Computed values

crystal  space group  system  functional  remark  result
Ti4MoWAl6  C2/m  -  WC  -  D(E) averaged from about 0.4 eV below to about 0.4 eV above EF 0.625 states/eV per atom
CrPdAs  Pnma  -  r²SCAN+rVV10  -  D(E) averaged from about 0.4 eV below to about 0.4 eV above EF 0.327 states/eV per atom; spin polarization around the Fermi energy 27.86 %; largest local spin magnetic moment μ_spin 3.422 μ_B
PtSbSe  P3m1  -  HSE06  -  D(E) averaged from about 0.4 eV below to about 0.4 eV above EF 0.337 states/eV per atom
L12 Pt₃Sn  -  -  rev-vdW-DF2  -  D(E) averaged from about 0.4 eV below to about 0.4 eV above EF 0.365 states/eV per atom
Hf4Zr3N7  C2/m  neutral N vacancy (site 2 of 4), 42-atom cell  r2SCAN  -  D(E) averaged from about 0.4 eV below to about 0.4 eV above EF 0.327 states/eV per atom
AuBiOS  Cmme  -  v2-sregTM  -  D(E) averaged from about 0.4 eV below to about 0.4 eV above EF 0.051 states/eV per atom
Ag₄SnSe₅  I4/m  neutral Ag-site vacancy (V_Ag), supercell size: 40 atoms  r²SCAN+SOC  -  D(E) averaged from about 0.4 eV below to about 0.4 eV above EF 0.436 states/eV per atom
U₂Fe₂Sn  P4/mbm  In-for-Sn substitution (In_Sn), with 25% indium  LDA+SOC  doubtful: the average over energy may be far from the value at the Fermi level itself, and can even change the other way  D(E) averaged from about 0.4 eV below to about 0.4 eV above EF 1.589 states/eV per atom
ZrAgZn₂  P4/mmm  Cu-for-Zn substitution (Cu_Zn), 1/16 substitution  PBEsol  -  D(E) averaged from about 0.4 eV below to about 0.4 eV above EF 0.565 states/eV per atom
Ru₃GaGe₂  P6₃/mmc  -  HSE06  -  D(E) averaged from about 0.4 eV below to about 0.4 eV above EF 0.684 states/eV per atom
nickel germanide (NiGe)  P4/nmm  Cu-for-Ni substitution (Cu_Ni), 1/16 substitution  r2SCAN  -  D(E) averaged from about 0.4 eV below to about 0.4 eV above EF 0.357 states/eV per atom
Ra₂LuMoO₆  I4/mmm  N-for-O substitution (N_O), 1/18 substitution  r²SCAN-L  -  D(E) averaged from about 0.4 eV below to about 0.4 eV above EF 0.355 states/eV per atom
Hf₄Ir₃Cu  Pmm2  Ni-for-Cu substitution (Ni_Cu), 1/4 substitution  r²SCAN+rVV10  -  D(E) averaged from about 0.4 eV below to about 0.4 eV above EF 0.565 states/eV per atom
Y₇LuC₃N  R3m  pressure: 1.5 GPa  BEEF-vdW  -  D(E) averaged from about 0.4 eV below to about 0.4 eV above EF 0.762 states/eV per atom
MoAuSe₄  P2/m  -  r2SCAN  -  D(E) averaged from about 0.4 eV below to about 0.4 eV above EF 0.469 states/eV per atom; ω_max(Γ) of the simulation cell 259.6 cm⁻¹
Sc₂SbTe  R3̄m  -  r²SCAN+D3(BJ)-ATM  -  D(E) averaged from about 0.4 eV below to about 0.4 eV above EF 0.521 states/eV per atom
Sr₂Pd₄InAs₃  C222  -  PBEsol  -  D(E) averaged from about 0.4 eV below to about 0.4 eV above EF 0.529 states/eV per atom
La4WSe2S  Fmmm  -  PBEsol  -  D(E) averaged from about 0.4 eV below to about 0.4 eV above EF 0.777 states/eV per atom
Hf₂Sn₃Te₁₀  P3̄m1  -  revTPSS  -  D(E) averaged from about 0.4 eV below to about 0.4 eV above EF 0.375 states/eV per atom
DyCuPb  F4̄3m  -  PBEsol  -  D(E) averaged from about 0.4 eV below to about 0.4 eV above EF 2.039 states/eV per atom; spin polarization around the Fermi energy -87.43 %; largest local spin magnetic moment μ_spin 4.729 μ_B
FeSnPb  Ima2  collinear AFM, moments changing sign from one (001) plane to the next  r2SCAN  -  D(E) averaged from about 0.4 eV below to about 0.4 eV above EF 0.456 states/eV per atom; largest local spin magnetic moment μ_spin 2.776 μ_B; energy difference E − E(FM start) 12.65 meV per Fe atom
TaCo6Al  P-6m2  neutral H interstitial, 24-atom cell  r²SCAN+rVV10  -  D(E) averaged from about 0.4 eV below to about 0.4 eV above EF 0.885 states/eV per atom; spin polarization around the Fermi energy -66.51 %; net μ_spin per cell 18.77 μ_B; largest local spin magnetic moment μ_spin 1.367 μ_B
CrWN2  Cm  -0.75% biaxial strain in the (001) plane  PBEsol  -  D(E) averaged from about 0.4 eV below to about 0.4 eV above EF 0.465 states/eV per atom; largest local spin magnetic moment μ_spin 2.007 μ_B; strain energy Es 2.127 meV/atom; average in-plane stress (tensile positive) -4.926 GPa
TiNb₁₅  Pm3̄m  -  MS1  -  D(E) averaged from about 0.4 eV below to about 0.4 eV above EF 1.446 states/eV per atom